crystal  space group  system  functional  remark  result
Mg2HgTe3  Cc  Te antisite on the Hg site  r2SCAN+rVV10 with HSE06 band edges  -  zero phonon line (electron capture at charge +1) 1.45 eV; relaxation energy (electron capture at charge +1) 0.52 eV; mean phonon energy (electron capture at charge +1) 17 meV; classical barrier to nonradiative capture (electron capture at charge +1) 0.42 eV; emission peak if radiative (electron capture at charge +1) 0.93 eV; emission width at 300 K (electron capture at charge +1) 0.39 eV
Mg2GaSbN4  Pmn21  N vacancy, site 2a at 0 0.34 0.13  r2SCAN with HSE06 band edges  further charges may be stable  zero phonon line (electron capture at charge +2) 2.48 eV; relaxation energy (electron capture at charge +2) 0.64 eV; mean phonon energy (electron capture at charge +2) 49 meV; lower bound on the Huang Rhys factor (electron capture at charge +2) 13.2; classical barrier to nonradiative capture (electron capture at charge +2) 1.30 eV; emission peak if radiative (electron capture at charge +2) 1.83 eV
CuPt-ordered In0.5Ga0.5P  R3m  P antisite on the Ga site  r2SCAN with HSE06 band edges  -  zero phonon line (hole capture at charge 0) 0.85 eV; relaxation energy (hole capture at charge 0) 0.19 eV; mean phonon energy (hole capture at charge 0) 30 meV; lower bound on the Huang Rhys factor (hole capture at charge 0) 6.2; classical barrier to nonradiative capture (hole capture at charge 0) 0.59 eV; emission peak if radiative (hole capture at charge 0) 0.66 eV
CaGaO(BO3)  Ccc2  Mg dopant on a Ga site  r2SCAN with HSE06 band edges  further charges may be stable  zero phonon line (electron capture at charge 0) 3.66 eV; relaxation energy (electron capture at charge 0) 1.24 eV; mean phonon energy (electron capture at charge 0) 64 meV; lower bound on the Huang Rhys factor (electron capture at charge 0) 19.4; classical barrier to nonradiative capture (electron capture at charge 0) 1.18 eV; emission peak if radiative (electron capture at charge 0) 2.42 eV
C6H11N3  C2/c  missing N atom, site 8f at 0.22 0.03 0.06  r2SCAN+rVV10 with HSE06 band edges  -  zero phonon line (hole capture at charge -1) 2.87 eV; relaxation energy (hole capture at charge -1) 1.27 eV; emission peak if radiative (hole capture at charge -1) 1.60 eV; emission width at 300 K (hole capture at charge -1) 0.84 eV
C28H20Br2HgN8O2  P-1  F dopant on an O site  r2SCAN+rVV10 with HSE06 band edges  further charges may be stable  zero phonon line (electron capture at charge +1) 1.65 eV; relaxation energy (electron capture at charge +1) 0.37 eV; mean phonon energy (electron capture at charge +1) 139 meV; classical barrier to nonradiative capture (electron capture at charge +1) 1.11 eV; emission peak if radiative (electron capture at charge +1) 1.28 eV; emission width at 300 K (electron capture at charge +1) 0.54 eV